crystal & space group & theory & result \\
\hline
Cs₂SrCdBi₂ & P4̄m2, no. 115 & DFT (r2SCAN) & unit cell volume (6 atoms) 263.4 Å³ \\
L12 LuAl3 & Pm-3m & DFT (PBE) & cell volume 73.01 Å³; number of atoms in the cell 4 \\
Sc2Nb3C4 & C2/m & PET-OMAD-S (machine-learned potential) & volume of the conventional unit cell (Z = 2) 228.3 Å³ \\
SrCaRuGa & Pm & DFT (PBEsol) & conventional cell volume (8 atoms) 241.0 Å³ \\
LaSrAlTiO₆ & F4̄3m, no. 216 & DFT (PBEsol) & unit cell volume (Z = 4) 449.3 Å³ \\
Li₂CdF₄ & C2/m, no. 12 & rev-vdW-DF2 & unit cell volume 187.6 Å³; number of atoms in the cell 14 \\
KPF₆ & R3̄, no. 148 & r2SCAN+D3(BJ)-ATM & cell volume V (hexagonal axes, Z = 3) 304.2 Å³ \\
RuPdO₄ & Cmmm, no. 65 & DFT (r2SCAN) & volume of the unit cell (12 atoms) 127.4 Å³ \\